Calculated properties

r²SCAN+D3(BJ) predicts that a sheet of orthorhombic ordered W0.5Mo0.5S1.5Se0.5 (Pmc2_1, orthorhombic) (1 monolayer) (remark: doubtful) has a surface ionization potential (IP) of 6.09 eV.
HSE06 hybrid DFT gives the monoclinic BaSn2O4H2(10-1) surface (P2_1/m, monoclinic) (terminated by H (out of OH), with O (out of OH) and H beneath, from the bulk band edges) a surface ionization potential (IP) of 4.49 eV.
HSE06 hybrid DFT predicts that the trigonal Al2EuGe2(11-20) surface (P-3m1, trigonal) (8.4 Å slab) has a surface ionization potential (IP) of 3.61 eV.
r2SCAN meta-GGA predicts that the orthorhombic ordered Ga0.5Al0.5I2(001) surface (Pnna, orthorhombic) has a surface ionization potential (IP) of 6.44 eV.
r²SCAN+rVV10 gives the (010) surface of Al(OH)2Br·2H2O (C2/c) (ending in 2 H over 2 O, from the bulk band edges) a surface ionization potential (IP) of 6.96 eV.
HSE06 hybrid DFT predicts that the (010) surface of TlF (Pmmn) (4.4 Å film) has a surface ionization potential (IP) of 6.72 eV.
r²SCAN+rVV10 gives the tetragonal NH4K5Zn4Sn5S17(100) surface (I-4m2, tetragonal) (S-terminated, with 2 K, Sn and ZnS5 beneath, from the bulk band edges) a surface ionization potential (IP) of 5.07 eV.
HSE06+D3 gives a sheet of monoclinic GaRhSe3 (P2_1/m, monoclinic) (2-layer-thick film) a surface ionization potential (IP) of 6.06 eV.
HSE06 hybrid DFT predicts that the (010) surface of Sr2SnS4 (Ama2) (ending in half a plane of Sr over S, from the bulk band edges) has a surface ionization potential (IP) of 5.34 eV.
r²SCAN+rVV10 gives the rhombohedral calcium fluosilicate(01-12) surface (R-3, rhombohedral) a surface ionization potential (IP) of 9.51 eV.
r2SCAN meta-GGA predicts that the monoclinic TiNaRbO3(10-1) surface (C2/c, monoclinic) (O-terminated, with RbNaTiO beneath, from the bulk band edges) has a surface ionization potential (IP) of 5.44 eV.
HSE06 hybrid DFT predicts that the monoclinic NH4SnSO4F(001) surface (P2_1/c, monoclinic) (terminated by HO (out of HO2), with O, NS (out of NHS), H (out of NHS), O, 2 H, F, O (out of HO2), Sn, Sn, HO2, F, O, 2 H, O, NHS, NHS, O, 2 H, O, F, HO2 and Sn beneath, from the bulk band edges) has a surface ionization potential (IP) of 7.80 eV.
r2SCAN meta-GGA predicts that the (110) surface of CsLiCrO4 (F-43m) (no spin) has a surface ionization potential (IP) of 6.66 eV.
r²SCAN+U gives the (01-1) surface of Lu3BiMo2O12 (P-1) a surface ionization potential (IP) of 6.90 eV.
HISS predicts that the (100) surface of Rb2PtAs2 (Cmcm) (6.6 Å film) has a surface ionization potential (IP) of 2.29 eV.
r2SCAN meta-GGA gives the monoclinic Sc3YO6(10-1) surface (P2_1/m, monoclinic) (ScO-terminated, with O beneath, from the bulk band edges) a surface ionization potential (IP) of 6.95 eV.
r2SCAN meta-GGA predicts that the monoclinic PtK4O5(20-3) surface (C2, monoclinic) has a surface ionization potential (IP) of 3.57 eV.
HSE06 hybrid DFT predicts that the orthorhombic MnFeO4B(010) surface (Pnma, orthorhombic) (terminated by a half layer of MnFeO4B, with MnFeO4B beneath, from the bulk band edges) has a surface ionization potential (IP) of 5.12 eV.
r²SCAN+U+rVV10 predicts that the monoclinic FeNF2(100) surface (C2/m, monoclinic) (N-terminated, with N beneath, from the bulk band edges) has a surface ionization potential (IP) of 6.29 eV.
r2SCAN meta-GGA gives the tetragonal Ni2WC8N8(112) surface (I4/mcm, tetragonal) (C2N2-terminated, with Ni2W2 beneath, from the bulk band edges) a surface ionization potential (IP) of 4.93 eV.
rev-vdW-DF2 gives a (11-20) film of Sr2AsI (thickness t ≈ 9 Å (ordered-cell indices), P substitution at the outermost As sites) an ionization potential (IP) of 3.58 eV.
HSE06 hybrid DFT gives the (101) surface of chalcopyrite CuGaTe2 (I-42d) (ending in Cu over Te, from the bulk band edges) a surface ionization potential (IP) of 5.11 eV.
r2SCAN meta-GGA predicts that the (110) surface of Sc2Ti2O7 (C2/m) (ending in O over O and Sc, from the bulk band edges) has a surface ionization potential (IP) of 8.02 eV.
HSE06 hybrid DFT gives the (201) surface of BaBi2O4 (C2/m) (ending in Bi over O, from the bulk band edges) a surface ionization potential (IP) of 5.02 eV.
r²SCAN+U predicts that the monoclinic BaMo2P4O14(010) surface (C2/c, monoclinic) has a surface ionization potential (IP) of 5.08 eV.
r2SCAN meta-GGA predicts that the monoclinic Ba2GdB2O6Cl(001) surface (P2_1/m, monoclinic) (Ba-terminated, with Cl beneath, from the bulk band edges) has a surface ionization potential (IP) of 4.79 eV.
r²SCAN+rVV10 gives the wurtzite cadmium(II) telluride(10-10) surface (P6_3mc, hexagonal) (CdTe-terminated, with CdTe beneath, from the bulk band edges) a surface ionization potential (IP) of 5.54 eV. In the lab, CdTe (F-43m) shows a surface ionisation energy of 5.9 eV (sum of gap and electron affinity).
HSE06 hybrid DFT predicts that the monoclinic NiCu2SiO5(11-1) surface (C2/m, monoclinic) (Cu-terminated, with Cu and O beneath, from the bulk band edges) has a surface ionization potential (IP) of 6.86 eV.
r2SCAN meta-GGA gives the skutterudite iridium triarsenide(110) surface (terminated by 2 As, with Ir2As2 beneath, from the bulk band edges) a surface ionization potential (IP) of 4.58 eV.
r2SCAN meta-GGA predicts that the monoclinic Mn2MoP12(001) surface (C2/c, monoclinic) (P-terminated, with Mn beneath, from the bulk band edges) has a surface ionization potential (IP) of 5.04 eV.
HSE06 hybrid DFT predicts that the monoclinic SrB2S4(001) surface (P2_1/c, monoclinic) (Sr-terminated, with BS beneath, from the bulk band edges) has a surface ionization potential (IP) of 5.91 eV.
r2SCAN meta-GGA gives the (210) surface of NH4BPO4F (P213) (ending in half a plane of F over HB2O, from the bulk band edges) a surface ionization potential (IP) of 7.57 eV.